KCs3S2 (P-4m2) | SCAN+rVV10 | unit cell volume 250.2 Å³ | number of formula units Z 1
Ru2ZrSi2 (I4/mmm) | PET-OMat-S (machine-learned potential) | unit cell volume 157.0 Å³ | number of formula units Z 2
CuGa2 (P4/mmm) | r2SCAN meta-GGA | unit cell volume 48.75 Å³ | number of atoms in the cell 3
Rh2KP2 (I4/mmm) | HISS | unit cell volume (Z = 2) 198.6 Å³
AlNiLa2O6 (R-3) | DFT (PBEsol) | unit cell volume (hexagonal axes, 30 atoms) 328.4 Å³
PuNa2F6 (Immm) | r2SCAN meta-GGA | unit cell volume 243.9 Å³ | number of formula units Z 2 | volume per atom 13.55 Å³
chalcopyrite BeSiAs2 (I-42d) | r2SCAN meta-GGA | unit cell volume (16 atoms) 302.9 Å³
Ti2HfC2 (R-3m) | r2SCAN meta-GGA | unit cell volume (hexagonal axes, 15 atoms) 197.2 Å³ | volume per atom 13.14 Å³
Ca3N2 (Ia-3) | r2SCAN meta-GGA | unit cell volume (80 atoms) 1480 Å³
TlCsI3 (Pm-3m) | r2SCAN+rVV10 | unit cell volume 230.9 Å³ | number of formula units Z 1
MnCrW2 (Fm-3m) | r2SCAN meta-GGA | unit cell volume 214.7 Å³ | number of atoms in the cell 16 | volume per atom 13.42 Å³
MgLaCuAs2 (P3m1) | HSE06 hybrid DFT | unit cell volume 112.3 Å³ | number of atoms in the cell 5 | volume per atom 22.46 Å³
Mo3GaC2 (P63/mmc) | DFT (PBEsol) | unit cell volume 145.6 Å³ | number of formula units Z 2
ZrTi2C3 (P-3m1) | rev-vdW-DF2 | unit cell volume 66.68 Å³ | number of atoms in the cell 6
Pr3BePS4 (P-43m) | DFT (PBEsol) | unit cell volume 211.7 Å³ | number of formula units Z 1 | volume per atom 23.52 Å³
Ir2WV (Cmmm) | HSE06 hybrid DFT | unit cell volume (Z = 2) 113.3 Å³
beta-Pt3Nb | DFT-LDA | unit cell volume 241.8 Å³ | number of formula units Z 4 | volume per atom 15.11 Å³
body-centered cubic Ag3PO4 | DFT-LDA | unit cell volume 203.7 Å³ | number of formula units Z 2 | volume per atom 12.73 Å³
Pd3NiCuSe4 (P2_1) | r2SCAN meta-GGA | unit cell volume 327.6 Å³ | number of formula units Z 2
3R-GaCuO2 | r2SCAN meta-GGA | unit cell volume (hexagonal axes, 12 atoms) 130.7 Å³
Cd2TeCl3 (P21/c) | r2SCAN+D4 | unit cell volume 683.5 Å³ | number of atoms in the cell 24
Li3Ti (Pm-3m) | WC | unit cell volume 70.16 Å³ | number of formula units Z 1
MgZnCdBeSe4 (I-4) | MACE-MPA-0 (machine-learned potential) | unit cell volume (Z = 2) 385.3 Å³ | volume per atom 24.08 Å³
SrBiCuS3 (Cmcm) | BLYP | unit cell volume (24 atoms) 600.6 Å³ | volume per atom 25.02 Å³
Ta3CN2 (Amm2) | DFT (PBE) | unit cell volume (Z = 2) 141.5 Å³
PtTiZr2Si4 (Pm) | DFT (PBE) | unit cell volume (8 atoms) 135.0 Å³
rock-salt CeTe | CHGNet 0.3.0 (machine-learned potential) | unit cell volume 257.2 Å³ | number of formula units Z 4 | volume per atom 32.15 Å³
Cu3Nb4 (P6/mmm) | HISS | unit cell volume 106.5 Å³ | number of atoms in the cell 7 | volume per atom 15.22 Å³
AlGaCdTe4 (I-4) | r2SCAN meta-GGA | unit cell volume 460.3 Å³ | number of atoms in the cell 14
Pd3Rb2Se4 (Fddd) | PET-OMAD-S+D3(BJ) (machine-learned potential) | unit cell volume (Z = 8) 1721 Å³
ZnGeO3 (Ibam) | r2SCAN meta-GGA | unit cell volume 531.3 Å³ | number of formula units Z 8 | volume per atom 13.28 Å³
Ni4Rh (I4/m) | r2SCAN meta-GGA | unit cell volume (Z = 2) 113.2 Å³ | volume per atom 11.32 Å³